CaTiTaH₆ (I4mm, #107), element: H by PET-MAD, harmonic (on a structure that the potential relaxed and DFT didn't) -> first phononic band gap edge ratio from a machine-learned interatomic potential (upper/lower, 1 when there is no gap) 3.17, E_ZP (ML potential) 158.0 meV/atom, vibrational entropy at 298 K from a machine-learning potential 93.6 J/(mol K), harmonic heat capacity at 298 K by a learned potential 86.4 J/(mol K), centroid of the H partial VDOS from a machine-learned force field (MLFF) 1176 cm⁻¹, single-axis rms vibrational amplitude of hydrogen at 298 K with a machine learning interatomic potential 0.128 Å
CaCO3 (R32) by PET-OMAD, harmonic (on a structure that the potential relaxed and DFT didn't) -> first phononic band gap edge ratio from a machine-learned interatomic potential (upper/lower, 1 when there is no gap) 1.88, E_ZP (ML potential) 97.9 meV/atom, vibrational entropy at 298 K from a machine-learning potential 97.0 J/(mol K), harmonic heat capacity at 298 K by a learned potential 80.5 J/(mol K) [lab value: CaCO3 (calcite, R-3c): heat capacity 81.5 J/(mol K) (294 K); CaCO3 (limestone (calcite), R-3c): standard entropy 92.9 J/(mol K) (298.15 K)]
CuPSe₃ (P-31m, #162), element: Cu by PET-OMAD, harmonic, on a structure that the potential relaxed and DFT didn't -> first phononic band gap edge ratio from a machine-learned interatomic potential (upper/lower, 1 when there is no gap) 1.22, E_ZP (ML potential) 30.6 meV/atom, vibrational entropy at 298 K from a machine-learning potential 190.5 J/(mol K), centroid of the Cu partial VDOS from a machine-learned force field (MLFF) 108 cm⁻¹, average Cu force constant (MLIP) 50 N/m, single-axis rms vibrational amplitude of copper at 0 K with a machine learning interatomic potential 0.0553 Å
MgRhGe (Pnma), element: Ge by a learned potential, harmonic, on a structure that the potential relaxed and DFT didn't -> first phononic band gap edge ratio from a machine-learned interatomic potential (upper/lower, 1 when there is no gap) 1, E_ZP (ML potential) 33.8 meV/atom, vibrational entropy at 298 K from a machine-learning potential 94.2 J/(mol K), centroid of the Ge partial VDOS from a machine-learned force field (MLFF) 185 cm⁻¹, single-axis rms vibrational amplitude of germanium at 298 K with a machine learning interatomic potential 0.085 Å
Li2TlPb (Fm-3m) by PET-MAD, harmonic, on a structure that the potential relaxed and DFT didn't -> first phononic band gap edge ratio from a machine-learned interatomic potential (upper/lower, 1 when there is no gap) 3.54, E_ZP (ML potential) 28.0 meV/atom, vibrational entropy at 298 K from a machine-learning potential 170.8 J/(mol K)
Cs₂MgSnS₄ (C2, #5) by PET-MAD, harmonic (on a structure that the potential relaxed and DFT didn't) -> first phononic band gap edge ratio from a machine-learned interatomic potential (upper/lower, 1 when there is no gap) 1.21, E_ZP (ML potential) 30.8 meV/atom, vibrational entropy at 298 K from a machine-learning potential 322.4 J/(mol K), harmonic heat capacity at 298 K by a learned potential 184.8 J/(mol K)
NaCo₂P₂ (I4/mmm, #139) by a learned potential, harmonic, on a structure that the potential relaxed and DFT didn't -> first phononic band gap edge ratio from a machine-learned interatomic potential (upper/lower, 1 when there is no gap) 1.31, E_ZP (ML potential) 45.8 meV/atom, vibrational entropy at 298 K from a machine-learning potential 126.5 J/(mol K)
Li₃NiNCl (Imm2, #44) by PET-OMat, harmonic (on a structure that the potential relaxed and DFT didn't) -> first phononic band gap edge ratio from a machine-learned interatomic potential (upper/lower, 1 when there is no gap) 1.48, E_ZP (ML potential) 58.0 meV/atom, vibrational entropy at 298 K from a machine-learning potential 138.0 J/(mol K), harmonic heat capacity at 298 K by a learned potential 121.2 J/(mol K)
SCl₄ (I-43m, #217) by a learned potential, harmonic, on a structure that the potential relaxed and DFT didn't -> first phononic band gap edge ratio from a machine-learned interatomic potential (upper/lower, 1 when there is no gap) 1.16, E_ZP (ML potential) 36.2 meV/atom, vibrational entropy at 298 K from a machine-learning potential 171.0 J/(mol K)
Li3PS4 (P-43m) by a learned potential, harmonic, on a structure that the potential relaxed and DFT didn't -> first phononic band gap edge ratio from a machine-learned interatomic potential (upper/lower, 1 when there is no gap) 1.7, E_ZP (ML potential) 53.8 meV/atom, vibrational entropy at 298 K from a machine-learning potential 200.8 J/(mol K)
La₂IClO₆ (P1, #1), element: I by a learned potential, harmonic, on a structure that the potential relaxed and DFT didn't -> first phononic band gap edge ratio from a machine-learned interatomic potential (upper/lower, 1 when there is no gap) 1.14, E_ZP (ML potential) 63.1 meV/atom, vibrational entropy at 298 K from a machine-learning potential 230 J/(mol K), centroid of the I partial VDOS from a machine-learned force field (MLFF) 289 cm⁻¹
LiLaSnP₂ (Pnma, #62) by PET-MAD, harmonic (on a structure that the potential relaxed and DFT didn't) -> first phononic band gap edge ratio from a machine-learned interatomic potential (upper/lower, 1 when there is no gap) 1.21, E_ZP (ML potential) 36.1 meV/atom, vibrational entropy at 298 K from a machine-learning potential 160.0 J/(mol K), harmonic heat capacity at 298 K by a learned potential 114.0 J/(mol K)
Sr3Ir2O9 (P1) by PET-OMat, harmonic, on a structure that the potential relaxed and DFT didn't -> first phononic band gap edge ratio from a machine-learned interatomic potential (upper/lower, 1 when there is no gap) 1.36, E_ZP (ML potential) 54.6 meV/atom, vibrational entropy at 298 K from a machine-learning potential 351 J/(mol K)
KBSe₂ (Fddd, #70), element: K by a learned potential, harmonic, on a structure that the potential relaxed and DFT didn't -> first phononic band gap edge ratio from a machine-learned interatomic potential (upper/lower, 1 when there is no gap) 2.1, E_ZP (ML potential) 44.1 meV/atom, vibrational entropy at 298 K from a machine-learning potential 135.6 J/(mol K), centroid of the K partial VDOS from a machine-learned force field (MLFF) 91 cm⁻¹, single-axis rms vibrational amplitude of potassium at 298 K with a machine learning interatomic potential 0.186 Å
chalcopyrite AgGaS2 (I-42d) by a learned potential, harmonic, on a structure that the potential relaxed and DFT didn't -> first phononic band gap edge ratio from a machine-learned interatomic potential (upper/lower, 1 when there is no gap) 1.05, E_ZP (ML potential) 37.8 meV/atom, vibrational entropy at 298 K from a machine-learning potential 133.6 J/(mol K) [lab value: standard entropy 145.1 J/(mol K) (298 K, EMF)]
K₂Nb₂Si₃O₁₂ (P2₁3, #198) by a learned potential, harmonic, on a structure that the potential relaxed and DFT didn't -> first phononic band gap edge ratio from a machine-learned interatomic potential (upper/lower, 1 when there is no gap) 1.05, E_ZP (ML potential) 81.4 meV/atom, vibrational entropy at 298 K from a machine-learning potential 369 J/(mol K)
LiZr₂TcIn₂ (P4/mmm, #123) by a learned potential, harmonic, on a structure that the potential relaxed and DFT didn't -> first phononic band gap edge ratio from a machine-learned interatomic potential (upper/lower, 1 when there is no gap) 1.4, E_ZP (ML potential) 30.6 meV/atom, vibrational entropy at 298 K from a machine-learning potential 211.2 J/(mol K)
Cs₂FeF₅ (P4/mmm, #123) by a learned potential, harmonic, on a structure that the potential relaxed and DFT didn't -> first phononic band gap edge ratio from a machine-learned interatomic potential (upper/lower, 1 when there is no gap) 1.04, E_ZP (ML potential) 40.3 meV/atom, vibrational entropy at 298 K from a machine-learning potential 263.2 J/(mol K)
Ca₂Ni₅Ga (P-3m1, #164), element: Ni by PET-OMat, harmonic (on a structure that the potential relaxed and DFT didn't) -> first phononic band gap edge ratio from a machine-learned interatomic potential (upper/lower, 1 when there is no gap) 1, E_ZP (ML potential) 31.5 meV/atom, vibrational entropy at 298 K from a machine-learning potential 266.4 J/(mol K), harmonic heat capacity at 298 K by a learned potential 187.2 J/(mol K), centroid of the Ni partial VDOS from a machine-learned force field (MLFF) 179 cm⁻¹, single-axis rms vibrational amplitude of nickel at 298 K with a machine learning interatomic potential 0.091 Å
HfRuSn (P-62m), element: Sn by a learned potential, harmonic, on a structure that the potential relaxed and DFT didn't -> first phononic band gap edge ratio from a machine-learned interatomic potential (upper/lower, 1 when there is no gap) 1, E_ZP (ML potential) 26.9 meV/atom, vibrational entropy at 298 K from a machine-learning potential 108.6 J/(mol K), centroid of the Sn partial VDOS from a machine-learned force field (MLFF) 156 cm⁻¹, single-axis rms vibrational amplitude of tin at 298 K with a machine learning interatomic potential 0.066 Å
GaSi₂P (R3m, #160) by a learned potential, harmonic, on a structure that the potential relaxed and DFT didn't -> first phononic band gap edge ratio from a machine-learned interatomic potential (upper/lower, 1 when there is no gap) 1.03, E_ZP (ML potential) 55.6 meV/atom, vibrational entropy at 298 K from a machine-learning potential 88.0 J/(mol K)
antifluorite K₂S, element: K by a learned potential, harmonic, on a structure that the potential relaxed and DFT didn't -> first phononic band gap edge ratio from a machine-learned interatomic potential (upper/lower, 1 when there is no gap) 1.05, E_ZP (ML potential) 24.6 meV/atom, vibrational entropy at 298 K from a machine-learning potential 115.2 J/(mol K), centroid of the K partial VDOS from a machine-learned force field (MLFF) 117 cm⁻¹, single-axis rms vibrational amplitude of potassium at 298 K with a machine learning interatomic potential 0.149 Å
MnCo₂B (Pnma, #62) by PET-OMat, harmonic, on a structure that the potential relaxed and DFT didn't -> first phononic band gap edge ratio from a machine-learned interatomic potential (upper/lower, 1 when there is no gap) 1.43, E_ZP (ML potential) 53.4 meV/atom, vibrational entropy at 298 K from a machine-learning potential 89.6 J/(mol K)
Sr₂CdZrO₅ (Ima2, #46) by PET-MAD, harmonic (on a structure that the potential relaxed and DFT didn't) -> first phononic band gap edge ratio from a machine-learned interatomic potential (upper/lower, 1 when there is no gap) 1, E_ZP (ML potential) 50.8 meV/atom, vibrational entropy at 298 K from a machine-learning potential 234.0 J/(mol K), harmonic heat capacity at 298 K by a learned potential 189.0 J/(mol K)
Ca₂PbIrO₆ (P2₁, #4) by a learned potential, harmonic, on a structure that the potential relaxed and DFT didn't -> first phononic band gap edge ratio from a machine-learned interatomic potential (upper/lower, 1 when there is no gap) 1.16, E_ZP (ML potential) 57.2 meV/atom, vibrational entropy at 298 K from a machine-learning potential 234 J/(mol K)
K₂Ba₂SbAs (P-6m2, #187), element: Ba by PET-OMAD, harmonic (on a structure that the potential relaxed and DFT didn't) -> first phononic band gap edge ratio from a machine-learned interatomic potential (upper/lower, 1 when there is no gap) 1, E_ZP (ML potential) 16.3 meV/atom, vibrational entropy at 298 K from a machine-learning potential 292.8 J/(mol K), harmonic heat capacity at 298 K by a learned potential 147.0 J/(mol K), centroid of the Ba partial VDOS from a machine-learned force field (MLFF) 82 cm⁻¹, single-axis rms vibrational amplitude of barium at 298 K with a machine learning interatomic potential 0.134 Å
Pb₇GeS₈ (P2₁3, #198) by a learned potential, harmonic, on a structure that the potential relaxed and DFT didn't -> first phononic band gap edge ratio from a machine-learned interatomic potential (upper/lower, 1 when there is no gap) 1.2, E_ZP (ML potential) 25.4 meV/atom, vibrational entropy at 298 K from a machine-learning potential 670 J/(mol K)
Na₂PbSiO₅ (P4/nmm, #129) by PET-MAD, harmonic (on a structure that the potential relaxed and DFT didn't) -> first phononic band gap edge ratio from a machine-learned interatomic potential (upper/lower, 1 when there is no gap) 1.03, E_ZP (ML potential) 68.7 meV/atom, vibrational entropy at 298 K from a machine-learning potential 184.5 J/(mol K), harmonic heat capacity at 298 K by a learned potential 169.2 J/(mol K)
MgPtSi (Pnma, #62) by PET-MAD, harmonic (on a structure that the potential relaxed and DFT didn't) -> first phononic band gap edge ratio from a machine-learned interatomic potential (upper/lower, 1 when there is no gap) 1.2, E_ZP (ML potential) 37.3 meV/atom, vibrational entropy at 298 K from a machine-learning potential 93.9 J/(mol K), harmonic heat capacity at 298 K by a learned potential 68.1 J/(mol K)
NiCoO₂ (R-3m, #166) by a learned potential, harmonic, on a structure that the potential relaxed and DFT didn't -> first phononic band gap edge ratio from a machine-learned interatomic potential (upper/lower, 1 when there is no gap) 1, E_ZP (ML potential) 57.4 meV/atom, vibrational entropy at 298 K from a machine-learning potential 79.2 J/(mol K)
Mo₂Tc₃Ag₃Zn₄ (P4/mmm, #123) by a learned potential, harmonic, on a structure that the potential relaxed and DFT didn't -> first phononic band gap edge ratio from a machine-learned interatomic potential (upper/lower, 1 when there is no gap) 1, E_ZP (ML potential) 28.0 meV/atom, vibrational entropy at 298 K from a machine-learning potential 430 J/(mol K)
AlSCl (Iba2, #45) by PET-MAD, harmonic (on a structure that the potential relaxed and DFT didn't) -> first phononic band gap edge ratio from a machine-learned interatomic potential (upper/lower, 1 when there is no gap) 1.04, E_ZP (ML potential) 47.1 meV/atom, vibrational entropy at 298 K from a machine-learning potential 87.6 J/(mol K), harmonic heat capacity at 298 K by a learned potential 63.9 J/(mol K)